DFT results

Crystal & System & Functional & Transverse in-plane strain ε_trans [%] \\
\hline
CoCrS2Br2 & sheet, -2% uniaxial strain along a shortest lattice vector & PBEsol & 0.159 \\